First-principles data

We ran r2SCAN meta-GGA on VMo₂CrO₆ (vanadium molybdenum chromium oxide) (space group R3) (at 8 GPa) and found that its change in volume is -2.742 %.
When CsYMgS3 (space group Cmcm) is calculated with r2SCAN+rVV10 shifted to the HSE06 gap, the refractive index at long wavelengths is 2.06, the electronic permittivity is 4.26, the refractive index at 589 nm is 2.14, the birefringence at long wavelengths is 0.074, the birefringence at 589 nm is 0.090 and the Abbe number is 19.
We ran HSE06 hybrid DFT on C substituting for O in a-O₄₅.₄₅Hf₁₈.₁₈Si₁₈.₁₈N₁₈.₁₈ (mean over sites) (remark: this method missed its lab check in oxides; a learned potential made the glass) and found that its vertical level above valence band (charge -2 to -1) is 1.53 eV and its vertical level below conduction band (charge -2 to -1) is 2.86 eV.
When electrons in the conduction band of As₅Te₇I (space group Cm) is calculated with r2SCAN + spin-orbit coupling (remark: The undoped crystal's own electrons and holes change the coefficient by 10 μV/K or more up to 10¹⁹ per cm³ at 600 K and up to 10²⁰ at 900 K, and the second set's often at heavier doping and lower temperature too. Those values hang on the gap, and on giving electrons and holes the same relaxation time. r2SCAN usually makes a gap too narrow. HSE06 gives these bands a gap of 0.57 eV), the Seebeck coefficient at 900 K (doping 1e+18 per cm³) is -166 μV/K, the Seebeck coefficient at 900 K (doping 1e+19 per cm³) is -206 μV/K, the Seebeck coefficient at 900 K (doping 1e+20 per cm³) is -216 μV/K and the Seebeck coefficient at 900 K (doping 1e+21 per cm³) is -83 μV/K.